{"formula": "cubic Al (100) on cubic Bi₁₂SiO₂₀ (110), coincidence cell 2", "xc": "r²SCAN+rVV10 with HSE06 band edges", "remark": "this method failed a lab check: a barrier's change between two metals on one substrate", "electron barrier [eV]": 0.955, "hole barrier [eV]": 2.41}
{"formula": "tetragonal SrMg₂V₂O₈ (strontium magnesium vanadium oxide)", "sg": "I4₁cd", "xc": "DFT-r2SCAN", "volume [Å³/atom]": 12.2}
{"formula": "tetragonal YAgMgF₆ (yttrium silver magnesium fluoride)", "sg": "P4₂nm", "case": "zirconium dopant on an yttrium site, at the defect's most favorable μ limit", "xc": "r²SCAN with HSE06 band edges", "formation energy with Fermi level in mid gap [eV]": 1.49}
{"formula": "Sr5Al3F19", "sg": "I4/m", "xc": "DFT-r2SCAN", "nearest neighbours (Al–F) [Å]": 1.77, "nearest neighbours (Sr–F) [Å]": 2.34}
{"formula": "NbMnNiIr", "sg": "Pmmm", "xc": "r²SCAN with spin–orbit coupling", "magnetic anisotropy constant [MJ/m³]": 2.15, "magnetic anisotropy energy [meV per magnetic atom]": 0.74, "magnetic anisotropy field [T]": 9.2, "magnetic hardness parameter": 2.81, "bound on the energy product [kJ/m³]": 68, "spin magnetisation [T]": 0.59}
{"formula": "SrHfO3", "sg": "Cmcm", "case": "-1.5% biaxial strain in the (010) plane", "xc": "DFT-PBEsol", "lowest optical phonon at the zone centre (negative if imaginary) [cm⁻¹]": -58.73, "mean electronic relative permittivity": 4.493, "long-wavelength refractive index (mean over directions)": 2.120}
{"formula": "orthorhombic CdCu₂GeTe₂S₂", "sg": "Fmm2", "case": "p-type conduction", "xc": "r²SCAN with spin–orbit coupling", "remark": "The undoped crystal's own electrons and holes change the coefficient by 10 μV/K or more up to 10¹⁸ per cm³ at 300 K, up to 10¹⁹ at 600 K and up to 10²⁰ at 900 K, and the second set's often at heavier doping and lower temperature too. Those values, of which some even have their sign reversed, hang on the gap, and on giving electrons and holes the same relaxation time. r2SCAN usually makes a gap too narrow. HSE06 gives these bands a gap of 0.72 eV", "Seebeck coefficient at 300 K (doping 1e+18 per cm³) [μV/K]": 409, "Seebeck coefficient at 300 K (doping 1e+19 per cm³) [μV/K]": 270, "Seebeck coefficient at 300 K (doping 1e+20 per cm³) [μV/K]": 144, "Seebeck coefficient at 300 K (doping 1e+21 per cm³) [μV/K]": 70}
{"formula": "cubic intermetallic TiPdCuZn", "sg": "F4̄3m", "xc": "DFT-r2SCAN", "wavelength (dip in reflectance) [nm]": 440, "reflectance (dip in reflectance) [%]": 36}
{"formula": "orthorhombic Cd₃SSe₂", "sg": "Imm2", "xc": "DFT-r2SCAN", "lattice constant a [Å]": 4.276, "lattice constant b [Å]": 12.84, "lattice constant c [Å]": 6.042, "density [g/cm³]": 5.280, "mean distance to the nearest neighbour [Å]": 2.583}
{"formula": "triclinic C₅H₉NO₅Rh", "sg": "P1̄", "xc": "r²SCAN with spin–orbit coupling", "r2SCAN gap with the coupling [eV]": 2.26}
{"formula": "cubic Ge (111)/trigonal MgAl₂C₂ (0001)", "xc": "r²SCAN+rVV10", "work of separation [J/m²]": 1.52, "shortest distance across [Å]": 2.04, "interface dipole [eV]": 1.80}
{"formula": "tetragonal BeZnSi₂N₄", "sg": "I4̄", "case": "electron carriers", "xc": "r²SCAN with spin–orbit coupling", "Seebeck coefficient at 300 K (doping 1e+18 per cm³) [μV/K]": -394, "Seebeck coefficient at 300 K (doping 1e+19 per cm³) [μV/K]": -203, "Seebeck coefficient at 300 K (doping 1e+20 per cm³) [μV/K]": -62}
{"formula": "tetragonal intermetallic RhNi₂AgAl₄", "sg": "P4/mmm", "xc": "SCAN", "energy of formation [eV/atom]": -0.69}
{"formula": "monoclinic TlLiHPO₃", "sg": "C2", "xc": "r²SCAN and r²SCAN+rVV10", "largest Pockels coefficient [pm/V]": 4.81, "largest n3r [pm/V]": 29.4, "largest n3r over the permittivity along the field [pm/V]": 2.16}
{"formula": "orthorhombic Na₂Cu₃O₄ (sodium copper oxide)", "sg": "Immm", "xc": "DFT-r2SCAN", "energy of formation [eV/atom]": -1.01}
{"formula": "orthorhombic Cd₂ZnO₃ (cadmium zinc oxide)", "sg": "Imm2", "case": "(010) surface, outermost layer Cd, subsurface O", "xc": "DFT-r2SCAN", "outer atoms move out from slab middle (Cd) [Å]": -0.22}
{"formula": "tetragonal Mg(BC₄N₄)₂·2H₂O", "sg": "I4̄2d", "xc": "r²SCAN+rVV10 shifted to the HSE06 gap", "refractive index at long wavelengths": 1.56, "electronic permittivity": 2.43, "refractive index at 589 nm": 1.58, "birefringence at long wavelengths": 0.009, "birefringence at 589 nm": 0.010, "Abbe number": 52}
{"formula": "hexagonal Au₂Sb (gold antimonide)", "sg": "P6₃/mmc", "case": "gallium dopant on an antimony site, 1/8 substitution", "xc": "DFT-r2SCAN", "density of states within about 0.4 eV of the Fermi level [states/eV per atom]": 0.356}
{"formula": "monoclinic Pr₃Si₂O₈Cl", "sg": "C2/c", "xc": "DFT-r2SCAN", "remark": "without LO-TO splitting", "top optical phonon [cm-1]": 1026}
{"formula": "tetragonal Ga₃CuP₂S₂", "sg": "P4̄m2", "xc": "WC", "calculated smallest direct gap [eV]": 0.585}
{"formula": "orthorhombic Sr₃P₄ (strontium phosphide)", "sg": "Fdd2", "xc": "derived from diffusion Monte Carlo on cohesion (with LDA's fixed nodes) and from the RPA on formation and cohesion (on r²SCAN's orbitals)", "shortfall of the RPA's cohesive energy [eV per atom]": 0.03}
{"formula": "LaCuSb2", "sg": "P4/nmm", "xc": "DFT-r2SCAN", "lowest optical phonon at the zone centre (negative if imaginary) [cm⁻¹]": 31.14}
{"formula": "Tl2VBr6", "sg": "C2/m", "xc": "r²SCAN+U+rVV10", "electron mass (at 8° from c) [m_e]": 1.1, "electron mass (at 8° from the normal to the bc plane) [m_e]": 1.1, "electron mass (along b) [m_e]": 4.2}
{"formula": "tetragonal AgCuAl₂Te₄ (silver copper aluminum telluride)", "sg": "I4̄2m", "xc": "r²SCAN+rVV10", "field gradient Vzz (Ag) [×10²¹ V/m²]": -1.62, "field gradient's asymmetry (Ag)": 0.00, "field gradient Vzz (Cu) [×10²¹ V/m²]": -1.48, "field gradient's asymmetry (Cu)": 0.00, "quadrupole coupling size (Cu) [MHz]": 7.88, "highest NQR line (Cu) [MHz]": 3.94}
{"formula": "orthorhombic intermetallic Fe₃Pt₄Ga", "sg": "Pmmm", "xc": "DFT-r2SCAN", "calculated band gap [eV]": 0.00}
{"formula": "triclinic Li₂Rb₂SiO₄", "sg": "P1̄", "case": "cerium dopant on a lithium site, on the 2i (0.2, 0.59, 0.42) site", "xc": "r²SCAN with HSE06 band edges", "zero phonon line (hole capture at charge +1) [eV]": 4.06}
{"formula": "Na3Zn2NiF9", "sg": "P-3m1", "xc": "r²SCAN+U", "distance to the next valence band of its spin [eV]": 0.21}
{"formula": "orthorhombic intermetallic VPd₃Pt₂", "sg": "Cmmm", "xc": "DFT-r2SCAN", "sizes of spin moments (with spin-orbit coupling, V) [μB]": 1.47, "net spin moment (with spin-orbit coupling) [μB per formula unit]": 1.35}
{"formula": "orthorhombic HfInSbS₅", "sg": "Pnma", "xc": "r²SCAN+rVV10", "volume [Å³/atom]": 24.5}
{"formula": "orthorhombic Pd₄InGe (palladium indium germanide)", "sg": "Pnma", "xc": "DFT-r2SCAN", "energy of formation [eV/atom]": -0.51}
{"formula": "orthorhombic Ir₂TiSi (iridium titanium silicide)", "sg": "Cmcm", "xc": "DFT-r2SCAN", "states at the Fermi level per eV per atom of its element (Ir 5d)": 0.31, "states at the Fermi level per eV per atom of its element (Ti 3d)": 0.54, "states at the Fermi level per eV per atom of its element (Si 3p)": 0.071}
{"formula": "monoclinic intermetallic Sr₄Rh₂Ag", "sg": "Cm", "xc": "DFT-r2SCAN", "cohesive energy [eV/atom]": 3.18, "density [g/cm³]": 4.94}